r2SCAN meta-GGA predicts that CrAg$_2$Au$_8$ [P$\bar{1}$] has an energy above hull of 19 meV/atom, a cohesive energy of 3.38 eV/atom, a states at Fermi level of 0.29 per eV per atom, an unenhanced Sommerfeld coefficient of 7.6 mJ/(mol K²), a density of 16.09 g/cm³ and a formation energy with spin-orbit coupling of -0.056 eV/atom. r2SCAN meta-GGA gives LaNi$_3$PdB [P6/mmm] an energy above hull of 1 meV/atom, a cohesive energy of 5.20 eV/atom, a states at Fermi level of 0.42 per eV per atom, an unenhanced Sommerfeld coefficient of 6.00 mJ/(mol K²) and a density of 8.69 g/cm³. r2SCAN meta-GGA predicts that ScAg8Zn2 [C2/m] has an energy above hull of 40 meV/atom, a cohesive energy of 2.80 eV/atom, a states at Fermi level of 0.29 per eV per atom, an unenhanced Sommerfeld coefficient of 7.5 mJ/(mol K²) and a density of 9.26 g/cm³. r2SCAN meta-GGA gives BaMg$_2$Au$_4$Al [R$\bar{3}$m] an energy above hull of 90 meV/atom, a cohesive energy of 3.43 eV/atom, a states at Fermi level of 0.39 per eV per atom, an unenhanced Sommerfeld coefficient of 7.36 mJ/(mol K²), a density of 9.51 g/cm³ and a formation energy with spin-orbit coupling of -0.598 eV/atom. r²SCAN+rVV10 gives Y$_2$SnTe [P4/mmm] an energy above hull of 19 meV/atom, a cohesive energy of 4.94 eV/atom, a states at Fermi level of 0.24 per eV per atom, an unenhanced Sommerfeld coefficient of 2.28 mJ/(mol K²), a density of 5.98 g/cm³ and a formation energy with spin-orbit coupling of -1.279 eV/atom. r2SCAN meta-GGA gives Pd7AgAu4 [P-1] an energy above hull of 10 meV/atom, a cohesive energy of 3.85 eV/atom, a states at Fermi level of 0.87 per eV per atom, an unenhanced Sommerfeld coefficient of 24.5 mJ/(mol K²), a density of 14.24 g/cm³ and a formation energy with spin-orbit coupling of -0.089 eV/atom. r2SCAN meta-GGA predicts that La$_2$MnIr$_4$Ge$_3$ [P$\bar{4}$m2] has an energy above hull of 0.0 meV/atom, a cohesive energy of 5.95 eV/atom, a states at Fermi level of 0.56 per eV per atom, an unenhanced Sommerfeld coefficient of 13.2 mJ/(mol K²), a density of 11.73 g/cm³ and a formation energy with spin-orbit coupling of -0.820 eV/atom. r2SCAN meta-GGA gives V5WRh2 [Amm2] an energy above hull of 78 meV/atom, a cohesive energy of 5.53 eV/atom, a states at Fermi level of 0.93 per eV per atom, an unenhanced Sommerfeld coefficient of 17.52 mJ/(mol K²), a density of 9.81 g/cm³ and a formation energy with spin-orbit coupling of -0.250 eV/atom. r2SCAN meta-GGA predicts that Cu5Au2 [C2/m] has an energy above hull of 10 meV/atom, a cohesive energy of 3.79 eV/atom, a states at Fermi level of 0.28 per eV per atom, an unenhanced Sommerfeld coefficient of 4.55 mJ/(mol K²), a density of 12.7 g/cm³ and a formation energy with spin-orbit coupling of -0.045 eV/atom. r2SCAN meta-GGA gives PtAgAu$_4$ [Cmmm] an energy above hull of 18 meV/atom, a cohesive energy of 3.73 eV/atom, a states at Fermi level of 0.26 per eV per atom, an unenhanced Sommerfeld coefficient of 3.72 mJ/(mol K²), a density of 17.7 g/cm³ and a formation energy with spin-orbit coupling of -0.017 eV/atom. r2SCAN meta-GGA predicts that TiMnPt6 [P4/mmm] has an energy above hull of 0.0 meV/atom, a cohesive energy of 6.00 eV/atom, a states at Fermi level of 0.66 per eV per atom, an unenhanced Sommerfeld coefficient of 12.56 mJ/(mol K²), a density of 17.61 g/cm³ and a formation energy with spin-orbit coupling of -0.725 eV/atom. r²SCAN+rVV10 predicts that CaCu [P6$_3$/mmc] has an energy above hull of 13 meV/atom, a cohesive energy of 3.24 eV/atom, a states at Fermi level of 0.50 per eV per atom, an unenhanced Sommerfeld coefficient of 2.36 mJ/(mol K²) and a density of 3.29 g/cm³. Experimentally, CaCu (α, Pnma) has a density of 3.52 g/cm³ (X-ray diffraction). r2SCAN meta-GGA gives Hf2ZnSb3 [P-4m2] an energy above hull of 0.0 meV/atom, a cohesive energy of 4.09 eV/atom, a states at Fermi level of 0.45 per eV per atom, an unenhanced Sommerfeld coefficient of 6.36 mJ/(mol K²), a density of 9.86 g/cm³ and a formation energy with spin-orbit coupling of -0.454 eV/atom. r2SCAN meta-GGA predicts that Y$_6$Fe [Pnma] has an energy above hull of 119 meV/atom, a cohesive energy of 4.08 eV/atom, a states at Fermi level of 0.77 per eV per atom, an unenhanced Sommerfeld coefficient of 12.74 mJ/(mol K²) and a density of 4.57 g/cm³. r2SCAN meta-GGA predicts that YIr$_2$B [P6$_2$22] has an energy above hull of 101 meV/atom, a cohesive energy of 6.89 eV/atom, a states at Fermi level of 0.52 per eV per atom, an unenhanced Sommerfeld coefficient of 4.88 mJ/(mol K²), a density of 12.82 g/cm³ and a formation energy with spin-orbit coupling of -0.734 eV/atom. r2SCAN meta-GGA predicts that Hf2V3W [R-3m] has an energy above hull of 14 meV/atom, a cohesive energy of 5.82 eV/atom, a states at Fermi level of 1.49 per eV per atom, an unenhanced Sommerfeld coefficient of 21.12 mJ/(mol K²), a density of 11.51 g/cm³ and a formation energy with spin-orbit coupling of -0.043 eV/atom. r2SCAN meta-GGA predicts that NaCuUSe$_4$ [P2$_1$/m] has an energy above hull of 57 meV/atom, a cohesive energy of 3.97 eV/atom, a states at Fermi level of 0.14 per eV per atom, an unenhanced Sommerfeld coefficient of 2.31 mJ/(mol K²), a density of 6.32 g/cm³ and a formation energy with spin-orbit coupling of -1.036 eV/atom. r2SCAN meta-GGA predicts that YAg$_2$In [P6$_3$/mmc] has an energy above hull of 38 meV/atom, a cohesive energy of 3.44 eV/atom, a states at Fermi level of 0.57 per eV per atom, an unenhanced Sommerfeld coefficient of 5.32 mJ/(mol K²) and a density of 7.94 g/cm³. r2SCAN meta-GGA gives Sr$_2$PtIn$_6$ [P$\bar{3}$m1] an energy above hull of 90 meV/atom, a cohesive energy of 3.16 eV/atom, a states at Fermi level of 0.46 per eV per atom, an unenhanced Sommerfeld coefficient of 9.81 mJ/(mol K²), a density of 7.46 g/cm³ and a formation energy with spin-orbit coupling of -0.525 eV/atom. r2SCAN meta-GGA gives Sr$_2$PdCu$_4$Ge$_3$ [P$\bar{4}$m2] an energy above hull of 88 meV/atom, a cohesive energy of 3.85 eV/atom, a states at Fermi level of 0.39 per eV per atom, an unenhanced Sommerfeld coefficient of 9.2 mJ/(mol K²) and a density of 6.83 g/cm³. r2SCAN meta-GGA gives YRh$_2$B [P6$_2$22] an energy above hull of 44 meV/atom, a cohesive energy of 6.07 eV/atom, a states at Fermi level of 0.50 per eV per atom, an unenhanced Sommerfeld coefficient of 4.72 mJ/(mol K²) and a density of 8.23 g/cm³. r2SCAN meta-GGA gives Mn3Fe [P4/mmm] an energy above hull of 49 meV/atom, a cohesive energy of 3.54 eV/atom, a states at Fermi level of 0.50 per eV per atom, an unenhanced Sommerfeld coefficient of 4.76 mJ/(mol K²) and a density of 6.70 g/cm³. r2SCAN meta-GGA predicts that La3IrAl3Si2 [P-62m] has an energy above hull of 46 meV/atom, a cohesive energy of 5.13 eV/atom, a states at Fermi level of 0.30 per eV per atom, an unenhanced Sommerfeld coefficient of 6.30 mJ/(mol K²), a density of 6.21 g/cm³ and a formation energy with spin-orbit coupling of -0.791 eV/atom. r²SCAN+U gives Sr7CaMn4Fe4O24 [R3m] an energy above hull of 27 meV/atom, a states at Fermi level of 0.19 per eV per atom, an unenhanced Sommerfeld coefficient of 18.4 mJ/(mol K²) and a density of 5.49 g/cm³. r2SCAN meta-GGA predicts that Sr$_2$Pd$_3$Ga$_5$ [Ibam] has an energy above hull of 11 meV/atom, a cohesive energy of 3.71 eV/atom, a states at Fermi level of 0.36 per eV per atom, an unenhanced Sommerfeld coefficient of 8.6 mJ/(mol K²) and a density of 7.03 g/cm³. r2SCAN meta-GGA predicts that LaTa$_2$Ru$_2$ [I4/mmm] has an energy above hull of 86 meV/atom, a cohesive energy of 6.77 eV/atom, a states at Fermi level of 0.74 per eV per atom, an unenhanced Sommerfeld coefficient of 8.70 mJ/(mol K²), a density of 11.18 g/cm³ and a formation energy with spin-orbit coupling of -0.293 eV/atom. r2SCAN meta-GGA gives Ca$_3$InN [Pm$\bar{3}$m] an energy above hull of 52 meV/atom, a cohesive energy of 3.46 eV/atom, a states at Fermi level of 0.59 per eV per atom, an unenhanced Sommerfeld coefficient of 7.00 mJ/(mol K²) and a density of 3.46 g/cm³. r2SCAN meta-GGA gives U$_3$Au$_3$Sn$_4$ [I$\bar{4}$3d] an energy above hull of 0.0 meV/atom, a cohesive energy of 4.38 eV/atom, a states at Fermi level of 0.59 per eV per atom, an unenhanced Sommerfeld coefficient of 14.0 mJ/(mol K²), a density of 11.86 g/cm³ and a formation energy with spin-orbit coupling of -0.420 eV/atom. Experiment gives U3Au3Sn4 (I-43d) a Sommerfeld coefficient of 840 mJ/(mol K²) (Y3Au3Sb4 type, polycrystal, C/T extrapolated to 0 K including low-temperature upturn). r2SCAN meta-GGA gives Cu2IrIn [P4/mmm] an energy above hull of 56 meV/atom, a cohesive energy of 4.38 eV/atom, a states at Fermi level of 0.28 per eV per atom, an unenhanced Sommerfeld coefficient of 2.64 mJ/(mol K²), a density of 12.62 g/cm³ and a formation energy with spin-orbit coupling of -0.044 eV/atom. r2SCAN meta-GGA predicts that NiCu3Au4 [Pmmm] has an energy above hull of 36 meV/atom, a cohesive energy of 3.76 eV/atom, a states at Fermi level of 0.39 per eV per atom, an unenhanced Sommerfeld coefficient of 7.44 mJ/(mol K²), a density of 15 g/cm³ and a formation energy with spin-orbit coupling of -0.025 eV/atom. r2SCAN meta-GGA predicts that Sc$_2$RuCu [P4/mmm] has an energy above hull of 24 meV/atom, a cohesive energy of 5.03 eV/atom, a states at Fermi level of 0.51 per eV per atom, an unenhanced Sommerfeld coefficient of 4.84 mJ/(mol K²) and a density of 6.39 g/cm³. r²SCAN+rVV10 gives Ba5IrSb2 [Pnma] an energy above hull of 0.0 meV/atom, a cohesive energy of 3.98 eV/atom, a states at Fermi level of 0.19 per eV per atom, an unenhanced Sommerfeld coefficient of 3.68 mJ/(mol K²), a density of 6.11 g/cm³ and a formation energy with spin-orbit coupling of -0.927 eV/atom.